Computed values

According to r²SCAN+SOC, ordered In0.5Al0.25Ga0.25Sb0.25As0.75 (space group No. 8) has a cell volume (16 atoms) of 433.0 Å³.